| compound | space group | theory | result |
|---|---|---|---|
| tetragonal RbPb2Br5 | I4/mcm, tetragonal | PBE | cell volume V (32 atoms) 1126 Å³ |
| C15 CsBi2 | - | revPBE | conventional cell volume 992.2 Å³; number of atoms in the cell 24 |
| Sc2SnS4 | Cmc21 | r2SCAN+rVV10 | unit cell volume 597.8 Å³; number of formula units Z 4 |
| trigonal AlGaN2 | P3m1, trigonal | PET-OMat-S+D3(BJ) (machine-learned potential) | volume of the unit cell 43.82 Å³; number of formula units Z 1; volume per atom 10.95 Å³ |